crystal  symmetry  case  theory  remark  result
Sn3SSe3Te2  -  nanosheet  PBEsol+D3(BJ)  doubtful  WF 5.56 eV
VMoN2  Imm2, no. 44  -  GGA-PBEsol  -  density 7.940 g cm⁻³; average nearest-neighbour interatomic distance 2.098 Å; unit-cell parameter a 2.791 Å; lattice parameter b 5.434 Å; lattice parameter c 4.824 Å; V-site bond length averaged over the 6 nearest neighbours 2.103 Å
BOF  Pmc21  -  HSE  -  computed minimum direct energy gap 8.49 eV
SbCl3  Pnma, no. 62  -  r²SCAN+D4  -  net magnetization 0.00 μ_B/atom